Calculated properties

HSE06 with spin–orbit coupling predicts that CB electrons in Bi<sub>2</sub>In<sub>2</sub>Se<sub>5</sub> [P-3m1, No. 164] has a highest power factor over relaxation time (600 K) of 6.4 ×10¹⁰ W/(m K² s) and a highest power factor over relaxation time (900 K) of 6.0 ×10¹⁰ W/(m K² s).